At the r²SCAN+rVV10 level, PdIBr (P2_1/c) shows a magnitude of e²qQ/h at the Br site of 269 MHz and a highest Br NQR frequency of 136 MHz.
At the r²SCAN level, the (010) surface of Ti3InN (Cmmm) (ending in half a plane of In over 2 Ti) shows a tensile surface stress τ averaged over in-plane directions of 2.7 N/m.
At the r²SCAN shifted to the HSE06 gap level, Na2PbP2O7 (P-1) shows a refractive index extrapolated to infinite wavelength of 1.72, a high-frequency dielectric constant of 2.95, a refractive index n (λ = 589 nm) of 1.74, a long-wavelength refractive-index anisotropy of 0.016, a 589 nm birefringence of 0.019 and an Abbe value of 43.
According to HISS, the Li2O(001) surface (P4_2/mnm) (thickness t = 4.6 Å) has a calculated lowest direct bandgap of 4.776 eV.
At the r²SCAN level, Nb2V4Ga3N3 (C2/c) shows a ρλ product along the least favorable axis of 67.3 ×10⁻¹⁶ Ω m².
According to r²SCAN, Ga migration by the vacancy mechanism in Ti (P63/mmc) (hcp, on Ti's site, paired with a vacancy of Ti) has a migration energy for two-dimensional diffusion in the (0 0 1) plane of 0.85 eV, an energy of the highest saddle point for an impurity jump of 0.85 eV, an upper bound on the 3D migration barrier of 1.14 eV, a diffusion activation energy Q of 3.13 eV, an E_f^vac of 2.34 eV and a vacancy–solute binding energy (positive values indicate attraction) of 0.06 eV.
According to r²SCAN+rVV10, BaSr2Pt (Cmcm) has an Im ε_inter at ħω = 0.5 eV of 43, an Im ε_inter at ħω = 0.75 eV of 38, an Im ε_inter at ħω = 1 eV of 28, an Im ε_inter at ħω = 1.25 eV of 20, an Im ε_inter at ħω = 1.5 eV of 16 and an Im ε_inter at ħω = 2 eV of 9.8.
At the r²SCAN level, Sr2Ag4Zn3Al (P-4m2) shows an Im ε_inter at ħω = 0.5 eV of 96, an Im ε_inter at ħω = 0.75 eV of 63, an Im ε_inter at ħω = 1 eV of 42, an Im ε_inter at ħω = 1.25 eV of 30, an Im ε_inter at ħω = 1.5 eV of 23 and an Im ε_inter at ħω = 2 eV of 10.